GaSe on SnS / HSE06 with r2SCAN's spin-orbit shift / computed lower sheet's gap 2.13 eV / computed upper sheet's gap 2.98 eV
Hf18.18La18.18O63.64 glass, N_i center / DFT-HSE06 (remark: this method failed its lab check; a learned potential made the glass) / standard deviation over sites of the transition level above valence band (0/-3) 0.24 eV
orthorhombic RbClO4, holes / r2SCAN + spin-orbit coupling (remark: The holes are so heavy that they may hop rather than move in bands, which the calculation assumes) / highest power factor over relaxation time (300 K) 6.1 ×10¹⁰ W/(m K² s) / highest power factor over relaxation time (900 K) 5.1 ×10¹⁰ W/(m K² s)
RbAu3Cd5 [Cmcm] / DFT-r2SCAN / bulk modulus 48 GPa
CaMgPt2Si2 [P-3m1] / DFT-r2SCAN / electrons per atom (filled shells, Pt 5d) 9.1 / band centre from the Fermi level (filled shells, Pt 5d) -4.00 eV / electrons per atom (filled shells, Si 3p) 3.3 / band centre from the Fermi level (filled shells, Si 3p) -3.60 eV
Pb2NpS4 [Pbam] / r2SCAN+rVV10 shifted to the HSE06 gap / computed onset above band gap 0.32 eV / onset of direct absorption at 10 per μm 3.17 eV / direct absorption at 589 nm 3.0 per μm / efficiency of an ideal solar cell 0.5 μm thick by direct absorption 21.5 %
CrTi5N6 [C2/m] / DFT-r2SCAN / computed band gap 0.00 eV
RbTm5S8 [C2/m] / r2SCAN+rVV10 / shear modulus 26 GPa / Young's modulus 65 GPa
MnNbSe3 [P2_1/m] / PBEsol+DMFT / largest lasting moment of a d shell in the paramagnet 3.740 μB / largest instantaneous moment of a d shell 3.883 μB
CaTl2I4 [C2/m] / evGW0@PBEsol / computed band gap 3.76 eV
Na3Ag3CoCl8 [R-3m] / r2SCAN+U / Curie Weiss temperature -2.4 K
HfZrO4 [Cmmm], V_O center, site 4j at 0 0.19 0.5 / DFT-HSE06 (remark: further charges may be stable) / transition level above valence band (+2/+1) 3.60 eV / transition level below conduction band (+2/+1) 1.71 eV / transition level above valence band (+1/0) 4.15 eV / transition level below conduction band (+1/0) 1.16 eV
GeSi3O8 [P3_221], vanadium at the Ge position / r2SCAN with HSE06 band edges / transition level above valence band (+1/0) 3.38 eV / transition level below conduction band (+1/0) 3.59 eV / transition level above valence band (0/-1) 5.11 eV / transition level below conduction band (0/-1) 1.86 eV
Pnma BaCl2(100) on Fd-3m Si(111) / r2SCAN+rVV10 with HSE06 band edges / valence offset (film less substrate) -4.00 eV / conduction offset (film less substrate) 1.14 eV
V7Cr6 [R-3m] / MACE-MPA-0 (machine-learned potential) / volume 12.8 Å³ per atom
Zr4GeSb [P4/mcc] / DFT-r2SCAN / formation energy -0.71 eV per atom
MgTa2Co3Sb3 [Cc] / r2SCAN shifted to the HSE06 gap / computed onset above band gap 0.30 eV / onset of direct absorption at 10 per μm 2.14 eV / direct absorption at 589 nm 8.0 per μm / efficiency of an ideal solar cell 0.5 μm thick by direct absorption 22.2 %
tI16-B2CO / DFT-PBEsol / static dielectric constant 12.0
La3HfPd12 [P4/mmm] / DFT-r2SCAN / mean Bader charge (La) 1.46 e / mean Bader charge (Hf) 1.85 e / mean Bader charge (Pd) -0.52 e
olivine Co2SiO4 / r2SCAN+U / rms displacement along one axis at 298 K (Co) 0.072 Å / rms displacement along one axis at 298 K (Si) 0.063 Å / rms displacement along one axis at 298 K (O) 0.077 Å
Ca2NbIr3 [P6_3/mmc] / DFT-r2SCAN / reflectance (450 nm) 52 % / reflectance (550 nm) 54 % / reflectance (633 nm) 56 % / reflectance (650 nm) 56 %
TlNiCrS3 [P2_1/m] / DFT-r2SCAN / volume 20.6 Å³ per atom
alpha-LiAlSi2O6 / HISS / computed band gap 8.71 eV
SnB2TiO6 [R-3], -1.6% biaxial strain in the (11-20) plane / DFT-PBEsol / lowest optical phonon at the zone centre (negative if imaginary) 57.70 cm⁻¹ / mean electronic relative permittivity 6.075 / long-wavelength refractive index (mean over directions) 2.465
Ni6GeSi [P4/mmm] / DFT-r2SCAN / colour CIELAB (L*) 82 / colour CIELAB (a*) 0.00 / colour CIELAB (b*) 7 / colour CIELAB (C*) 7
Y2Hf2O5Se2 [I4/mmm], Se vacancy / r2SCAN with HSE06 band edges (remark: further charges may be stable) / unpaired electrons (charge +2) 0.00 / unpaired electrons (charge +1) 1 / unpaired electrons (charge 0) 0.00
MoO3 [Pc] / r2SCAN+rVV10 / switching barrier upper bound 69.0 meV/atom / ideal switching field upper bound 36.7 MV/cm / non-polar reference's energy above the crystal 51.8 meV/atom
hexagonal PtSn, +0.75% biaxial strain in the (0001) plane / HISS / computed band gap 0.00 eV; vs experimental value: unstrained PtSn (B8_1, P63/mmc): band gap 0 eV (a metal, no gap)
LiTlMgF6 [P42nm] / DFT-r2SCAN / field gradient Vzz (Mg) 0.55 ×10²¹ V/m² / field gradient's asymmetry (Mg) 0.74 / quadrupole coupling size (Mg) 2.67 MHz / highest NQR line (Mg) 0.737 MHz
Sc6Ga2Al [Immm] / DFT-r2SCAN / mean Bader charge (Sc) 1.13 e / mean Bader charge (Ga) -2.18 e / mean Bader charge (Al) -2.43 e
Ca2FeIr3Ga4 [P-4m2] / DFT-r2SCAN / states at Fermi level with spin-orbit coupling 0.41 per eV per atom
BeCd2Te3 [Cmc2_1], on the lattice of BeHg2Te3 / PBEsol+D3 / computed smallest direct gap 1.286 eV